First-principles data

## Si(CN2)2 [Pn-3m], N vacancy
r2SCAN with HSE06 band edges results
remark: The perfect crystal gains by a distortion that a defect or a carrier set off in another calculation, so it is probably unstable at 0 K, and these numbers are for the undistorted form; From another starting structure this defect rearranged the whole cell, so a lower form exists, its energies are upper limits, and its levels may be wrong
transition level above valence band (+1/0): 2.90 eV
transition level below conduction band (+1/0): 2.66 eV
transition level above valence band (0/-1): 4.15 eV
transition level below conduction band (0/-1): 1.41 eV